First-principles data

In the lab, NiF2 (P42/mnm) shows an ordered moment of 2 μB (rutile, for Ni). With LAK, we obtain for rutile NiF2 a local spin moment on Ni of 1.74 μB.